Calculated properties

(001)-oriented SrAg$_2$GeF$_8$ surface (P2/m, no. 10), F termination above 2 Ag, from the bulk band edges; HSE06; surface IP 6.17 eV